tetragonal Sr2HfRuO6 in I4/m was studied in MACE-MPA-0 (machine-learned potential), where its unit cell volume (Z = 2) equals 265.4 Å³.
Within r2SCAN+D4, triclinic Si2H5Cl2 in P1 is found to have a unit cell volume (Z = 2) of 305.1 Å³ and a volume per atom of 16.95 Å³.